Simulation summary

1. TeSeO [P2₁/m]: r2SCAN+rVV10 m_h at 17° to the (100) plane normal 0.66 m_e, hole effective mass along the b axis 0.81 m_e, effective mass of holes at 17° to the c-axis 1.1 m_e
2. AlGe₂VO₈ [Cmmm]: r2SCAN+rVV10 formation enthalpy -2.4 eV/atom
3. Y2PtSi3 [P6/mmm]: r2SCAN G 74.1 GPa, modulus of elasticity in tension 184 GPa, Poisson coefficient 0.24, ρ 6.49 g/cm3, hydrostatic bulk modulus 111 GPa, universal anisotropic index 0.35
4. Tb₂Cu₂In [P4/mbm], (100) surface, Tb-terminated, with Cu beneath: r2SCAN tensile surface stress τ averaged over in-plane directions 0.8 N/m
5. YBi [P-6m2]: r2SCAN ρ 7.57 g/cm3, energy above the convex hull of competing phases 245 meV per atom, D(E_F) 0.06 per eV per atom
6. RbSc₅Te₈ [C2/m]: r2SCAN + spin-orbit coupling (remark: The undoped crystal's own electrons and holes change the coefficient by 10 μV/K or more up to 10¹⁹ per cm³ at 600 K and up to 10¹⁹ at 900 K, and the second set's often at heavier doping and lower temperature too. Those values hang on the gap, and on giving electrons and holes the same relaxation time. r2SCAN usually makes a gap too narrow. HSE06 gives these bands a gap of 0.71 eV) largest principal value of the undoped σ/τ tensor at room temperature 0.0032 ×10¹⁸ per Ω m s, largest principal value of the undoped σ/τ tensor at 600 K 0.29 ×10¹⁸ per Ω m s, largest principal value of the undoped σ/τ tensor at 900 K 1.6 ×10¹⁸ per Ω m s, undoped electrical conductivity over relaxation time along the second principal axis at room temperature 0.0018 ×10¹⁸ per Ω m s, undoped electrical conductivity over relaxation time along the second principal axis at 600 K 0.18 ×10¹⁸ per Ω m s, undoped electrical conductivity over relaxation time along the second principal axis at 900 K 0.99 ×10¹⁸ per Ω m s
7. Cs2NaAsO4 [P21/m]: r2SCAN elastic constant C11 68.9 GPa, elastic constant C12 12.0 GPa, elastic constant C13 28.8 GPa, elastic constant C22 72.6 GPa, elastic constant C23 21.8 GPa, elastic constant C33 62.2 GPa
8. BaPd₂Sb₂ [I4/mmm], +2.4% uniaxial strain along [100]: MS-B86bl DOS near E_F (about ±0.2 eV) 0.414 states/eV per atom, strain-induced change in total energy 4.320 meV per atom, longitudinal stress in uniaxial tension (+) or compression (−) 2.338 GPa
9. BaAu₂GeS₄ [I222]: r2SCAN+rVV10 and r2SCAN elastic constant C44 5.5 GPa, elastic constant C55 13.5 GPa, elastic constant C66 17.2 GPa
10. Li₃Sc₅S₈ [R3̄m]: anisotropic Eliashberg theory in r2SCAN anisotropic Eliashberg T_c (r2SCAN) 0.0 K
11. NbVO₄ [P2/c]: r2SCAN+U effective electron mass in the b direction 2.0 m_e, electron m* at 3° relative to [101] 5.5 m_e, electron m* at 2° relative to [101̄] 12 m_e
12. MnAl [P4/mmm]: BEEF-vdW DOS near E_F (about ±0.4 eV) 0.580 states/eV per atom, spin polarization near the Fermi level -41.78 %, highest spin magnetic moment among all atomic sites 2.295 Bohr magnetons; vs experiment: MnAl (τ, P4/mmm): ordered moment 1.94 μB (for Mn)